[vdW-DF3-opt1] YTiSi (#129): cell volume (Z = 2) = 120.3 Å³, volume per atom = 20.04 Å³